crystal; symmetry; functional; remark; formation enthalpy [eV atom⁻¹]
ScBi2S4Cl; C2/m; rMS-RPBEl; doubtful: it includes the strain energy of another functional's geometry; -0.82
Cs2Ac2ZrSe6; C2/m; r2SCAN+rVV10; -; -1.92
Na2HgF4; I4_1/amd; r²SCAN; -; -2.37
Sc4FePd3; P4/mmm; r²SCAN; -; -0.67
Hf5Pt3; P4/mmm; r²SCAN; -; -0.87
RhPt5; P4/mmm; HSE06; doubtful: it includes the strain energy of another functional's geometry; 0.00
Sc2CoRh; Fm-3m; r²SCAN; -; -0.68
GdIn17GeSe8S9; R3m; r2SCAN+rVV10; -; -0.56